First-principles data

Formula & Symmetry & System & Functional & Remark & Result \\
\hline
trigonal BiInNbTe$_5$ & P3 & - & r2SCAN+rVV10 & - & density ρ 6.57 g/cm^3; decomposition energy (negative if stable) 44 meV atom⁻¹; cohesive energy 3.44 eV atom⁻¹; DOS at E$_F$ 0.20 per eV per atom \\
tetragonal Ti$_5$Ge$_4$ & P4$_1$2$_1$2 & - & r²SCAN & - & average Bader volume of Ti 11.2 Å3; average Bader volume of Ge 22.0 Å3 \\
tetragonal BeSnP$_2$ & I$\bar{4}$2d & - & r2SCAN + SOC & - & intrinsic Seebeck coefficient along the a axis at 600 K -240 μV K⁻¹; intrinsic Seebeck coefficient along the a axis at 900 K -137 μV K⁻¹; Seebeck coefficient S$_c$ of the undoped material at 600 K 786 μV K⁻¹; Seebeck coefficient S$_c$ of the undoped material at 900 K 569 μV K⁻¹ \\
C20H20Cu5N6O14 & P-1 & - & r2SCAN+rVV10 & - & E above hull 230 meV atom⁻¹; cohesive energy 4.90 eV atom⁻¹; density ρ 2.38 g/cm^3 \\
monoclinic Mg$_4$Ag$_2$Ga$_3$ & C2/m & - & r²SCAN & - & CIELAB lightness 91; colour parameter a* -1; b* coordinate in CIELAB colour space -1; colour coordinate C* (CIELAB) 1 \\
Li2YAlSeS3 & Pm & on the lattice of Li2YScSeS3 & GGA-PBEsol & - & lowest optical phonon frequency at Γ (imaginary shown as negative) 76.07 cm⁻¹; average high-frequency dielectric constant 6.580; long-wavelength index of refraction (isotropic average) 2.565 \\
tetragonal LaZrBi & P4/nmm & - & GGA-PBEsol & - & density ρ 8.566 g/cm^3; mean nearest-neighbour distance 3.149 Å; lattice constant a 4.441 Å; c-axis length 8.632 Å; avg. NN distance at the La site (5 neighbors) 3.299 Å \\
tetragonal CoRhIrPt & P4mm & - & r2SCAN + SOC & - & magnetocrystalline anisotropy coefficient 6.55 MJ/m³; magnetocrystalline energy 2.2 meV per magnetic atom \\
trigonal InAl$_2$F$_9$ & P321 & - & r²SCAN & - & splitting of the top two valence bands 0.00 eV \\
orthorhombic La$_2$Ta$_3$O$_8$S$_2$ & Pnnm & carbon at the oxygen position, 4g site at (0.13, 0.55, 0) & HSE & further charges may be stable & E(1−/2−) - E$_{VBM}$ 0.72 eV; E$_{CBM}$ - E(1−/2−) 1.08 eV \\
tetragonal YSc$_4$Ir$_5$ & P4/mmm & - & r²SCAN & doubtful: the k-mesh, or the interpolation on it, may be too coarse & lattice constant a 3.179 Å; c-axis length 17.08 Å; minimum first-shell distance around Y 2.966 Å; maximum distance from Y to its first-shell neighbors 3.540 Å \\
tetragonal MgMn$_2$Ga$_2$ & P4/mbm & - & r²SCAN & - & net magnetization 0.99 T; spin polarisation P(E$_F$) -8 % \\
CaPt2GeSi & P4/nmm & - & MS1 & - & volume per atom 18 Å^3/atom \\
rhombohedral Sr$_2$PtPd$_3$ & R$\bar{3}$m & - & optB86b-vdW & - & N(E) within ~0.2 eV of E$_F$ 0.540 states/eV per atom \\
monoclinic Ba$_3$As$_2$P$_4$O$_{16}$ & C2/c & chlorine at the oxygen position, 8f site at (0.08, 0.07, 0.07), most favorable growth conditions for the defect & r2SCAN with HSE06 band edges & further charges may be stable & midgap formation energy 1.99 eV \\
rhombohedral GaAl$_2$VO$_6$ & R3 & - & HSE & - & max abs(m) in V atomic spheres 1.53 Bohr magnetons \\
trigonal LuZr$_3$Al$_8$ & P3m1 & - & PET-OMat-S (machine-learned potential) & - & Hill shear modulus 80.19 GPa; isotropic Young's modulus in the Voigt–Reuss–Hill (VRH) scheme 191.7 GPa; elastic stiffness c11 220.1 GPa; elastic stiffness c12 44.98 GPa; elastic stiffness c13 55.07 GPa; elastic stiffness c33 192.7 GPa \\
Mg3Nb6O11 & P-3m1 & - & HSE06 + SOC & - & thermopower S (undoped, T = 600 K) -282 μV K⁻¹; thermopower S (undoped, T = 900 K) -177 μV K⁻¹ \\
tetragonal Zr$_{10}$CoSb$_5$ & I422 & - & r²SCAN & - & principal EFG component V$_{zz}$ at the Co site 3.90 ×10²¹ V/m²; η of the EFG at Co 0.00; unsigned quadrupole coupling constant (QCC) of Co 39.6 MHz; frequency of the uppermost Co NQR line 8.50 MHz \\
orthorhombic Cd$_4$Hg$_2$S$_5$Te & C222 & neutral sulfur vacancy defect (site 1 of 3), 24-atom supercell, referenced to the pure elements & HSE & doubtful: it includes the strain energy of another functional's geometry & defect formation enthalpy ΔH$_f$ 1.9 eV \\
Ba3Sb2O & Pbam & - & r2SCAN + SOC & The undoped crystal's own electrons and holes change the coefficient by 10 μV/K or more up to 10¹⁸ per cm³ at 600 K and up to 10¹⁹ at 900 K, and the second set's often at heavier doping and lower temperature too. Those values, of which some even have their sign reversed, hang on the gap, and on giving electrons and holes the same relaxation time. r2SCAN usually makes a gap too narrow. HSE06 gives these bands a gap of 0.90 eV & S$_b$ (undoped, 300 K) -790 μV K⁻¹; S$_b$ (undoped, 600 K) -458 μV K⁻¹; S$_b$ (undoped, 900 K) -308 μV K⁻¹ \\
Li2Tl2SSe3 & C2 & - & r²SCAN & - & heat of formation -0.8 eV atom⁻¹ \\
triclinic Ca$_2$AgHgF$_8$ & P$\bar{1}$ & - & r²SCAN & - & DOS effective mass m$_d$* of the conduction band 28 m_0; effective density of states in the conduction band at 300 K 3.7e+21 cm⁻³; E(next same-spin CB) − E(lowest CB) 1.86 eV; hole effective mass 24 m_0; m$_h$* (DOS) 15 m_0; N$_V$ (300 K) 1.4e+21 cm⁻³ \\
HfSiO4 & I41/amd & F on O's site & r²SCAN & - & metastable E(1+/0) - E$_{VBM}$ 5.32 eV \\
CuBiZrS4 & Imma & - & GGA-PBEsol & - & lowest optical phonon frequency at Γ (imaginary shown as negative) 38.86 cm⁻¹ \\
tetragonal YMgRh$_4$In$_2$ & P4/mmm & - & r²SCAN & - & pressure dependence ∂ν$_i$/∂P of the highest-frequency vibration 3.4 cm-1/GPa; mode Grüneisen parameter γ of the highest optical phonon 1.83; lowest mode Grüneisen parameter γ$_i$, excluding modes below 50 cm-1 1.3; K$_0$ 147 GPa \\
orthorhombic C$_6$H$_8$MnO$_4$S$_2$ & P2$_1$2$_1$2 & - & r2SCAN+rVV10 & - & in-plane electron effective mass 23 m_0; DOS effective mass m$_d$* of the conduction band 8.9 m_0; effective density of states in the conduction band at 300 K 6.6e+20 cm⁻³; E(next same-spin CB) − E(lowest CB) 0.05 eV; hole effective mass 16 m_0; in-plane hole effective mass 17 m_0 \\
orthorhombic PdGaSn & Pnma & 119Sn Mössbauer spectroscopy & r²SCAN & - & Sn Mössbauer shift δ (w.r.t. CaSnO$_3$ or SnO$_2$) 2.03 mm/s; electric quadrupole splitting at the tin nucleus 0.69 mm/s; principal EFG component V$_{zz}$ at the Sn site -8.28 ×10²¹ V/m²; η of the EFG at Sn 0.24 \\
Rb2SeCl4IBr & I4mm & - & HSE & - & computed band-gap energy 2.4 eV \\
TlLaSnCl6 & P-31c & - & r2SCAN+rVV10 & - & volume per atom 33 Å^3/atom \\
trigonal Cu$_2$ZrP$_2$ & P$\bar{3}$m1 & +3% uniaxial deformation along [0001] & r²SCAN & - & lowest optical phonon frequency at Γ (imaginary shown as negative) 108.1 cm⁻¹ \\
orthorhombic CaCoOS & Cmc2$_1$ & - & HSE & - & net magnetic moment μ 0.0 Bohr magnetons per atom \\